Simulation summary

CePdF6 (space group P-31c)
functional: HSE06
computed band gap: 2.9 eV